Calculated properties

Formula, Space group, System, Theory, Mean E_surf [J/m²], Average isotropic surface stress (positive = tensile) [N/m]
Ge₂TeS, P2₁/m, "(10-1) surface, terminated by Ge over S and, on the other side, terminated by Ge over Te", r2SCAN, 0.17, 0.3
Ti₆AuGa, Pm-3, "(111) surface, terminated by Au over 3 Ti and, on the other side, terminated by 3 Ti over Ga", r2SCAN, 2.10, 1.4
CdAlSbSe, R3m, "(10-11) surface, terminated by Cd over Sb and, on the other side, terminated by Se over Al", r2SCAN+rVV10, 0.77, 0.1
NiNb3S6, P6322, "(10-11) surface, ending in half a plane of Nb over S, S, Nb, S and Ni and, on the other side, ending in half a plane of Nb over S, S, Nb, S, S, Nb, S, S, Nb, S and Ni", r2SCAN, 1.35, 0.6
layered perovskite Sr2MoO4, I4/mmm, "(110) surface, ending in half a plane of O over Sr2MoO2", r2SCAN, 1.10, 1.5
Mg₂Ir₂Ge, Immm, "(011) surface, terminated by Ge over Ir and, on the other side, terminated by Ir over Mg", r2SCAN, 1.70, 0.9
Sn₃IrS₈, R-3m, "(10-17) surface, terminated by 2 S (out of 3 S) over S (out of 3 S), S, SnIr, S, 2 S (out of 3 S) and 2 Sn and, on the other side, terminated by S (out of 3 S) over 2 S (out of 3 S), 2 Sn, S (out of 3 S) and S", r2SCAN+rVV10, 0.34, 0.1
Sc₇Ge₂Te₂, Imm2, "(010) surface, terminated by Sc over Sc and Sc and, on the other side, terminated by ScTe₂ over Sc", r2SCAN, 0.82, 0.9